Simulation summary

monoclinic tantalum(V) oxide in C2/m, No. 12; HSE06 hybrid DFT; electronic permittivity 4.35; refractive index 2.08; birefringence 0.257; reflectance below the gap 0.124; electronic polarisability 12.2 Å³ per formula unit; vs lab value: Ta2O5 (phase not stated): electronic permittivity = 4.84 (from refractive index squared), refractive index = 2.28 (at 400 nm)
orthorhombic elemental phosphorus in Cmc2$_{1}$, No. 36; HSEsol; electronic permittivity 7.22; lowest optical vibration at Γ 30 cm⁻¹; highest vibration at Γ, with the longitudinal shift 497 cm⁻¹
MnCr2Se4 in C2/m; r²SCAN and PBEsol+U; electronic permittivity 14.1; ionic permittivity 5.24; refractive index 3.76; birefringence 0.450; reflectance below the gap 0.336; electronic polarisability 27.9 Å³ per formula unit
tetragonal Pr$_{2}$Fe$_{2}$O$_{3}$S$_{2}$ in I4/mmm, No. 139; HSE06 hybrid DFT; electronic permittivity 5.58; refractive index 2.36; birefringence 0.150; reflectance below the gap 0.164; electronic polarisability 20.8 Å³ per formula unit
triclinic Na$_{2}$Cu$_{5}$Si$_{4}$O$_{14}$ in P$\bar{1}$, No. 2; PBEsol+U; electronic permittivity 3.61; ionic permittivity 2.88; refractive index 1.90; birefringence 0.277; reflectance below the gap 0.096; electronic polarisability 33.6 Å³ per formula unit
monoclinic Cs$_{6}$Cr$_{2}$O$_{7}$ in P2$_{1}$/c, No. 14; HSE06 hybrid DFT; electronic permittivity 3.15; refractive index 1.78; birefringence 0.010; reflectance below the gap 0.078; electronic polarisability 35.0 Å³ per formula unit
TlV3O6(SeO3)2 in P63; HSE06 hybrid DFT; electronic permittivity 4.17; refractive index 2.04; birefringence 0.277; reflectance below the gap 0.117; electronic polarisability 31.1 Å³ per formula unit
wurtzite AlP in P63mc; r2SCAN meta-GGA; electronic permittivity 7.38; ionic permittivity 2.20; refractive index 2.72; birefringence 0.054; reflectance below the gap 0.213; electronic polarisability 6.68 Å³ per formula unit; vs lab value: AlP (F-43m): electronic permittivity = 7.56; AlP (zincblende, F-43m): refractive index = 3 (300 K)
monoclinic TlAgV$_{2}$O$_{6}$ in C2/c, No. 15; r2SCAN meta-GGA; electronic permittivity 4.62; ionic permittivity 6.41; refractive index 2.15; birefringence 0.139; reflectance below the gap 0.133; electronic polarisability 20.3 Å³ per formula unit
cubic terbium mononitride in Fm$\bar{3}$m, No. 225; HSE06 hybrid DFT; electronic permittivity 9.10; refractive index 3.02; birefringence 0.000; reflectance below the gap 0.252; electronic polarisability 5.21 Å³ per formula unit
trigonal Y$_{2}$AlF$_{9}$ in P$\bar{3}$m1, No. 164; r2SCAN meta-GGA; electronic permittivity 1.90; ionic permittivity 4.03; refractive index 1.38; birefringence 0.005; reflectance below the gap 0.025; electronic polarisability 11.3 Å³ per formula unit
Sr3WN4 in Pmn21; HSE06 hybrid DFT; electronic permittivity 4.38; refractive index 2.09; birefringence 0.031; reflectance below the gap 0.125; electronic polarisability 19.6 Å³ per formula unit